Computed values

Rb2CoAuO4 [Amm2]
functional: r2SCAN+U
Néel temperature T_N: 1.8 K
mean-field ordering temperature: 6.8 K
Weiss temperature: -6.9 K
magnon bandwidth: 1.8 meV
spin-wave velocity along the fastest direction: 1.5 km/s

Li2MnP4O12 [Pnma]
functional: r2SCAN+U
Néel temperature T_N: 0.84 K
mean-field ordering temperature: 1.8 K
Weiss temperature: -2.2 K
magnon bandwidth: 0.18 meV
spin-wave velocity along the fastest direction: 0.12 km/s
lowest magnon velocity: 0.05 km/s

MnCrGeO6 [P42nm]
functional: r2SCAN+U
Néel temperature T_N: 104 K
mean-field ordering temperature: 164 K
Weiss temperature: 94 K
magnon bandwidth: 62 meV
spin-wave velocity along the fastest direction: 4.1 km/s

NaFe2Mo3O12 [P-1]
functional: r2SCAN+U
remark: Some of its fitted couplings may be false, so none of these values can be relied on
Néel temperature T_N: 17 K
mean-field ordering temperature: 32 K
Weiss temperature: -12 K
magnon bandwidth: 4.9 meV
spin-wave velocity along the fastest direction: 1.2 km/s
lowest magnon velocity: 0.44 km/s

MgFeSnO4 [Imma]
functional: r2SCAN+U
Néel temperature T_N: 18 K
mean-field ordering temperature: 31 K
Weiss temperature: -42 K
magnon bandwidth: 4.5 meV
spin-wave velocity along the fastest direction: 1.8 km/s
lowest magnon velocity: 0.94 km/s

Sr2Pb2CuFeO6 [Pnc2]
functional: r²SCAN
Néel temperature T_N: 364 K
mean-field ordering temperature: 760 K
Weiss temperature: -696 K
magnon bandwidth: 85 meV
spin-wave velocity along the fastest direction: 37 km/s
lowest magnon velocity: 7.9 km/s

MnIn2SeS3 [P1]
functional: r2SCAN+rVV10
Néel temperature T_N: 16 K
mean-field ordering temperature: 27 K
Weiss temperature: -42 K
magnon bandwidth: 3.6 meV
spin-wave velocity along the fastest direction: 2.8 km/s
lowest magnon velocity: 0.47 km/s
experiment: MnIn2SeS3 (spinel, Fd-3m): Curie-Weiss temperature = -108 K (magnetic susceptibility)

Mg6ZnCoO8 [P4/mmm]
functional: r²SCAN
Néel temperature T_N: 145 K
mean-field ordering temperature: 327 K
Weiss temperature: -315 K
magnon bandwidth: 60 meV
spin-wave velocity along the fastest direction: 27 km/s

Mg3VO4 [Pm-3m]
functional: r²SCAN
Néel temperature T_N: 362 K
mean-field ordering temperature: 499 K
Weiss temperature: -492 K
magnon bandwidth: 89 meV
spin-wave velocity along the fastest direction: 33 km/s

LiAgFeBr5 [C2/c]
functional: r2SCAN+U+rVV10
Néel temperature T_N: 25 K
mean-field ordering temperature: 35 K
Weiss temperature: -28 K
magnon bandwidth: 4.0 meV
spin-wave velocity along the fastest direction: 2.6 km/s
lowest magnon velocity: 0.90 km/s

NiIrAu [P4/nmm]
functional: r²SCAN
Néel temperature T_N: 223 K
mean-field ordering temperature: 294 K
Weiss temperature: 217 K
magnon bandwidth: 471 meV

NaBiMnCl6 [P-31c]
functional: r2SCAN+U+rVV10
Néel temperature T_N: 0.82 K
mean-field ordering temperature: 1.2 K
Weiss temperature: -1.3 K
magnon bandwidth: 0.13 meV
spin-wave velocity along the fastest direction: 0.12 km/s
lowest magnon velocity: 0.05 km/s

CuC2O2N2H10Cl2 [P-1]
functional: r2SCAN+rVV10
Néel temperature T_N: 7.2 K
mean-field ordering temperature: 28 K
Weiss temperature: -25 K
magnon bandwidth: 16 meV
spin-wave velocity along the fastest direction: 14 km/s

V2Co2Au [P4/mbm]
functional: r²SCAN
Néel temperature T_N: 164 K
mean-field ordering temperature: 205 K
magnon bandwidth: 153 meV

LaMnGeO5 [P-1]
functional: r2SCAN+U
Néel temperature T_N: 23 K
mean-field ordering temperature: 40 K
Weiss temperature: 31 K
magnon bandwidth: 9.1 meV
spin-wave velocity along the fastest direction: 0.92 km/s
lowest magnon velocity: 0.41 km/s

orthorhombic CuGeO3 [Pmma]
functional: r2SCAN+U
Néel temperature T_N: 16 K
mean-field ordering temperature: 52 K
Weiss temperature: -73 K
magnon bandwidth: 23 meV
spin-wave velocity along the fastest direction: 7.5 km/s
lowest magnon velocity: 3.3 km/s